Formula & Method & Result \\
\hline
hexagonal Er(10$\bar{1}$0) on cubic Si(100) & r²SCAN+rVV10 & smallest cross-interface atomic separation 2.74 Å; dipole potential step across the interface -0.86 eV \\
cubic LaMg$_{3}$(100) on monoclinic Y$_{2}$MoO$_{6}$(100) & r²SCAN+rVV10 & smallest cross-interface atomic separation 1.95 Å; dipole potential step across the interface -0.84 eV \\
tetragonal MoB(001) on trigonal ZrS$_{2}$(0001) & r²SCAN+rVV10 & smallest cross-interface atomic separation 2.54 Å; dipole potential step across the interface -0.68 eV \\
cubic Al(111) on tetragonal ScPO$_{4}$(110) & r²SCAN+rVV10 & smallest cross-interface atomic separation 1.94 Å; dipole potential step across the interface 0.02 eV \\
cubic Au(111) on trigonal Pr$_{2}$O$_{2}$S(0001) & r²SCAN+rVV10 & smallest cross-interface atomic separation 2.35 Å; dipole potential step across the interface 1.28 eV \\
tetragonal VNi$_{3}$(001) on tetragonal TaAs(001), fit 2 & r²SCAN+rVV10 & smallest cross-interface atomic separation 2.37 Å \\
trigonal TiSe$_{2}$(0001) on orthorhombic SnS(100) & r²SCAN+rVV10 & smallest cross-interface atomic separation 3.29 Å; dipole potential step across the interface 0.854 eV \\
cubic Mo(110) on cubic SiGe(110) & r²SCAN+rVV10 & smallest cross-interface atomic separation 2.42 Å; dipole potential step across the interface -0.164 eV \\
cubic Mo$_{3}$Si(110) on cubic AlAs(110) & r²SCAN+rVV10 & smallest cross-interface atomic separation 2.54 Å; dipole potential step across the interface -0.70 eV \\
Fm-3m Pt(111) on Cmc21 Mg2PN3(100) & r²SCAN+rVV10 & smallest cross-interface atomic separation 2.23 Å; dipole potential step across the interface 3.19 eV \\
Pnma NiGe(001) on P63/mmc BN(0001) & r²SCAN+rVV10 & smallest cross-interface atomic separation 3.17 Å; dipole potential step across the interface 0.66 eV \\
P-62m Pt2Ge(10-10) on R-3m SrZrN2(10-14) & r²SCAN+rVV10 & smallest cross-interface atomic separation 2.09 Å; dipole potential step across the interface 2.65 eV \\
TaN(11$\bar{2}$0) (P$\bar{6}$2m) on trigonal CaCd$_{2}$Sb$_{2}$(10$\bar{1}$1) & r²SCAN+rVV10 & smallest cross-interface atomic separation 2.34 Å \\
orthorhombic CaAg(010) on hexagonal CdS(10$\bar{1}$0) & r²SCAN+rVV10 & smallest cross-interface atomic separation 2.68 Å; dipole potential step across the interface -1.55 eV \\
tetragonal Fe$_{2}$B(101) on rhombohedral GeTe(11$\bar{2}$0) & r²SCAN+rVV10 & smallest cross-interface atomic separation 2.18 Å; dipole potential step across the interface -0.49 eV \\
Pmna PdP2O6(010) on R3m GeTe(11-20) & r²SCAN+rVV10 & smallest cross-interface atomic separation 1.98 Å \\